Calculated properties

Q: What does AMSET without the carriers' screening of phonons (r2SCAN's bands fitted to HSE06's, with spin-orbit coupling) give for ZnInAsSe (R3m)?
A: The μ_n at 900 K from AMSET is 251 cm²/(V s), the maximum n-type power factor at 900 K (AMSET) is 6.8 μW/(cm K²), the Seebeck coefficient calculated with AMSET at 900 K and an electron concentration of 10¹⁹ cm⁻³ is -153 μV/K, the peak n-type ZT at 900 K with an assumed lattice thermal conductivity is 0.45, the AMSET electron mobility along the second-best axis at 900 K is 265 cm²/(V s) and the intrinsic electron–polar-phonon scattering rate at 900 K is 61.4 per ps.

Q: What does AMSET without the carriers' screening of phonons (r2SCAN's bands fitted to HSE06's, with spin-orbit coupling) give for zincblende BeTe (temperature: 900, bands: hse06, carriers: electrons, doping: 19)?
A: The μ_n at 900 K from AMSET is 60 cm²/(V s), the AMSET electron mobility along the second-best axis at 900 K is 60 cm²/(V s), the fraction of electron scattering due to polar phonons in the pure crystal at 900 K is 76 %, the intrinsic electron–polar-phonon scattering rate at 900 K is 56.0 per ps, the μ_n from AMSET at 900 K and 10¹⁹ electrons/cm³ is 42 cm²/(V s) and the electrical conductivity at an electron concentration of 10¹⁹ cm⁻³ and 900 K (AMSET) is 67 S/cm.

Q: What does AMSET without the carriers' screening of phonons (r2SCAN's bands fitted to HSE06's, with spin-orbit coupling) give for ZnV2O6 (Pbcn)?
A: The μ_n at 900 K from AMSET is 0.0 cm²/(V s), the maximum n-type power factor at 900 K (AMSET) is 1.2 μW/(cm K²), the Seebeck coefficient calculated with AMSET at 900 K and an electron concentration of 10¹⁹ cm⁻³ is -622 μV/K, the peak n-type ZT at 900 K with an assumed lattice thermal conductivity is 0.11, the AMSET electron mobility along the second-best axis at 900 K is 0.0 cm²/(V s) and the intrinsic electron–polar-phonon scattering rate at 900 K is 816.5 per ps.